Simulation summary

| crystal | space group | case | theory | remark | result |
|---|---|---|---|---|---|
| CaCsPS4 | P2_1/m, no. 11 | - | r²SCAN + spin-orbit coupling | - | band gap E_g including spin-orbit coupling (r2SCAN) 3.08 eV |
| orthorhombic I | Cmce | - | r²SCAN+rVV10 | - | effective electron mass in the b direction 1.1 mₑ; electron effective mass along the c axis 1.1 mₑ; electron effective mass along [100] 6.6 mₑ |
| Ti-Ta-Mg compound TiTaMg2 | P4/mmm, no. 123 | lattice fixed to that of TiTaIn2 | SCAN+rVV10 | - | density of electronic states g(E) within roughly 0.2 eV on either side of the Fermi level 0.791 states/eV per atom; avg. Fermi velocity v_F 3.414 10⁵ m/s; spin polarization near E_F 2.51 %; largest local spin magnetic moment μ_spin 0.984 μB |
| titanium nickel silicide Ti6Ni17Si7 | Fm-3m, no. 225 | - | r2SCAN meta-GGA | - | enthalpy of formation -0.7 eV/atom |
| Sc-Fe-Ga compound ScFeGa | Imma, no. 74 | - | r2SCAN meta-GGA | - | interband part of Im ε(ω) at a photon energy of 0.5 eV 52; interband part of Im ε(ω) at a photon energy of 0.75 eV 45; interband part of Im ε(ω) at a photon energy of 1 eV 37; interband part of Im ε(ω) at a photon energy of 1.25 eV 24; interband part of Im ε(ω) at a photon energy of 1.5 eV 22; interband part of Im ε(ω) at a photon energy of 2 eV 16 |
| C9H13FN6O3 | P-1 | - | r²SCAN+rVV10 | - | modulus of elasticity in shear 7.9 GPa; Young's modulus 20.6 GPa; Poisson's ratio σ 0.31; mass density 1.64 g/cm^3; bulk modulus under hydrostatic loading 15.3 GPa; Ranganathan–Ostoja-Starzewski anisotropy index 13 |
| copper zinc telluride Cu3ZnTe4 | P-43m, no. 215 | - | r2SCAN meta-GGA | - | bulk modulus 38 GPa |
| Sc-Fe-Sn compound Sc12Fe6Sn | Im-3, no. 204 | - | r2SCAN meta-GGA | - | magnitude of the Sc spin magnetic moment with spin-orbit coupling 0.19 μB; magnitude of the Fe spin magnetic moment with spin-orbit coupling 2.04 μB; net μ_spin (SOC) 7.77 μB per formula unit |
| Nb-Pd compound NbPd4 | I4/m, no. 87 | -1.5% (001) biaxial strain, out-of-plane dimension fixed | HSE06 hybrid DFT | - | lowest zone-centre optic mode frequency (negative when imaginary) 140.3 cm⁻¹ |
| Ca-Zn-Pb compound Ca4ZnPb2 | R-3m, no. 166 | - | HSE06 hybrid DFT | - | enthalpy of formation -0.5 eV/atom |
| Er-Zn-Tl compound ErZnTl | P6_3/mmc, no. 194 | - | r2SCAN meta-GGA | - | average volume of erbium atoms by Bader partitioning 17.7 Å3; average volume of zinc atoms by Bader partitioning 18.8 Å3; average volume of thallium atoms by Bader partitioning 30.1 Å3 |
| amorphous Co64Fe26B10 | - | - | r2SCAN meta-GGA | a learned potential made the glass; some cells are partly ordered | specific heat capacity in the harmonic approximation at 100 K 0.235 J g⁻¹ K⁻¹; specific heat capacity in the harmonic approximation at 150 K 0.323 J g⁻¹ K⁻¹; specific heat capacity in the harmonic approximation at 200 K 0.371 J g⁻¹ K⁻¹; specific heat capacity in the harmonic approximation at 250 K 0.400 J g⁻¹ K⁻¹; specific heat capacity in the harmonic approximation at room temperature 0.417 J g⁻¹ K⁻¹; specific heat capacity in the harmonic approximation at 400 K 0.437 J g⁻¹ K⁻¹ |
| silver mercury aluminum sulfide AgHg2AlS4 | I-42m, no. 121 | - | r2SCAN meta-GGA | - | ε_∞ (r2SCAN) 6.97 |
| calcium magnesium rhodium nitride CaMgRh2N2 | Fmmm, no. 69 | - | DFT (PBEsol) | - | V/N 14 Å³ per atom |
| InB4O7 | Pmn2_1, no. 31 | - | r2SCAN meta-GGA | - | calculated bandgap energy 1.1 eV |
| La6C2NSe3 | C2/m, no. 12 | - | r2SCAN meta-GGA | - | partial DOS of La 5d states at E_F per eV and La atom 0.37; partial DOS of La 4f states at E_F per eV and La atom 0.033; partial DOS of C 2p states at E_F per eV and C atom 0.062; partial DOS of N 2p states at E_F per eV and N atom 0.026; partial DOS of Se 4p states at E_F per eV and Se atom 0.039 |